Calculated properties

When Na2PbP2O7 (space group P-1, #2) is calculated with r²SCAN, the G-modulus is 22.4 GPa, the modulus of elasticity is 57.2 GPa, the Poisson's coefficient ν is 0.28, the ρ is 4.48 g cm⁻³, the K is 40.6 GPa and the elastic anisotropy index Aᵁ is 2.1.